| Crystal | Symmetry | Theory | Result |
|---|---|---|---|
| HgCs2I4 | P21/m, No. 11 | r2SCAN+rVV10 | elastic constant (C44) 4.7 GPa; elastic constant (C55) 6.0 GPa; elastic constant (C66) 1.5 GPa; elastic constant (C15) 4.7 GPa; elastic constant (C25) -0.9 GPa; elastic constant (C35) -3.1 GPa |
| Cu3BaP3 | Pm-3n, No. 223 | r2SCAN | elastic constant (C11) 103 GPa; elastic constant (C12) 78.9 GPa; elastic constant (C44) 32.7 GPa |
| MoCa2O5 | C2, No. 5 | r2SCAN | elastic constant (C46) -1.6 GPa |
| HgMgSe2 | R3m, No. 160 | r2SCAN+rVV10 | elastic constant (C11) 77.5 GPa; elastic constant (C12) 43.0 GPa; elastic constant (C13) 36.4 GPa; elastic constant (C33) 76.7 GPa; elastic constant (C44) 12.6 GPa; elastic constant (C14) -6.7 GPa |
| RuNdSi3 | I4mm, No. 107 | r2SCAN | elastic constant (C11) 202 GPa; elastic constant (C12) 77.1 GPa; elastic constant (C13) 87.8 GPa; elastic constant (C33) 223 GPa; elastic constant (C44) 68.2 GPa; elastic constant (C66) 66.7 GPa |
| B2 RhY | - | r2SCAN | elastic constant (C11) 165 GPa; elastic constant (C12) 93.3 GPa; elastic constant (C44) 36.7 GPa |
| ScAgCaS3 | P21/m, No. 11 | r2SCAN | elastic constant (C44) 36.2 GPa; elastic constant (C55) 27.0 GPa; elastic constant (C66) 33.7 GPa; elastic constant (C15) -1.9 GPa; elastic constant (C25) 5.6 GPa; elastic constant (C35) 13.1 GPa |
| PdSr2Sb2 | C2/m, No. 12 | r2SCAN+rVV10 | elastic constant (C11) 86.8 GPa; elastic constant (C12) 34.3 GPa; elastic constant (C13) 27.9 GPa; elastic constant (C22) 92.5 GPa; elastic constant (C23) 38.1 GPa; elastic constant (C33) 83.0 GPa |
| LiNb3O8 | P21/c | r2SCAN | elastic constant (C11) 175 GPa; elastic constant (C12) 68.4 GPa; elastic constant (C13) 68.5 GPa; elastic constant (C22) 207 GPa; elastic constant (C23) 69.9 GPa; elastic constant (C33) 170 GPa |
| AlAg3Pd4 | I4/mmm, No. 139 | r2SCAN | elastic constant (C11) 196 GPa; elastic constant (C12) 96.6 GPa; elastic constant (C13) 139 GPa; elastic constant (C33) 162 GPa; elastic constant (C44) 75.0 GPa; elastic constant (C66) 40.1 GPa |
| Al4IrLa | Pmma, No. 51 | r2SCAN | elastic constant (C44) 70.6 GPa; elastic constant (C55) 45.0 GPa; elastic constant (C66) 87.5 GPa |
| Ca2B6O11 | P21/c, No. 14 | r2SCAN | elastic constant (C11) 214 GPa; elastic constant (C12) 52.5 GPa; elastic constant (C13) 74.3 GPa; elastic constant (C22) 230 GPa; elastic constant (C23) 41.0 GPa; elastic constant (C33) 179 GPa |